Crystal  Space group  Case  Theory  Seebeck coefficient with 10¹⁹ holes per cm³ at 900 K by AMSET [μV/K]
Au4SiSe4  I-42m  temperature: 900, bands: hse06, carriers: holes, doping: 19  AMSET without the carriers' screening of phonons (r2SCAN's bands fitted to HSE06's, with spin-orbit coupling)  503